Zn3Au4Mg (space group P4/mmm, #123), start: r²SCAN by G0W0@r2SCAN → lifetime of electrons at 2 eV by G0W0 19.3 fs, inelastic mean free path of electrons at 2 eV by G0W0 24.0 nm, lifetime of holes at 2 eV by G0W0 15.4 fs, inelastic mean free path of holes at 2 eV by G0W0 16.7 nm, inelastic mean free path of electrons at 5 eV by G0W0 4.3 nm